{"formula": "Nb3Ta5", "sg": "P4/mmm", "xc": "r2SCAN", "mean Bader basin volume V_Bader of Ta [Å3]": 18.6, "mean Bader basin volume V_Bader of Nb [Å3]": 17.2}
{"formula": "Pt3Ta", "sg": "Pm-3m", "xc": "PBEsol", "density of electronic states g(E) within roughly 0.2 eV on either side of the Fermi level [states/eV per atom]": 1.260, "⟨vF⟩ [10⁵ m/s]": 2.566, "VRH shear modulus G [GPa]": 81.51, "VRH-averaged elastic modulus E [GPa]": 223.7, "elastic constant C11 [GPa]": 403.9, "elastic constant C12 [GPa]": 235.8}
{"formula": "C13H19ClO4", "sg": "P21", "xc": "r2SCAN+rVV10", "energy offset between the first and second valence bands [eV]": 0.00}
{"formula": "BiO3Sm3", "sg": "C2/m", "xc": "r2SCAN", "dNN(Sm–O) [angstrom]": 2.26, "dNN(Sm–Bi) [angstrom]": 3.28}
{"formula": "Li5NbO4", "sg": "Pnma", "xc": "r2SCAN", "ΔHf [eV per atom]": -2.14}
{"formula": "GaSb/In0.125Ga0.875P0.125Sb0.875 heterojunction on AlAs0.125Sb0.875(001)", "xc": "HSE06+SOC", "conduction-band edge of In0.125Ga0.875P0.125Sb0.875 above that of GaSb [eV]": -0.148, "valence-band edge of GaSb above that of In0.125Ga0.875P0.125Sb0.875 [eV]": 0.027, "computed bandgap of GaSb [eV]": 0.598, "computed bandgap of In0.125Ga0.875P0.125Sb0.875 [eV]": 0.477}
{"formula": "Rb3ReO5", "sg": "P-1", "case": "gap: HSE06, wavelength: 589, thickness: 500", "xc": "r2SCAN with independent particles and HSE06's gap, at long wavelengths", "long-wavelength refractive index (IPA)": 1.75, "independent-particle birefringence Δn in the long-wavelength limit": 0.078}
{"formula": "CoNiPt2Si2", "sg": "R3m", "case": "+0.75% equibiaxial strain in (0001)", "xc": "SCAN+rVV10", "average volume per atom [A^3/atom]": 13.3}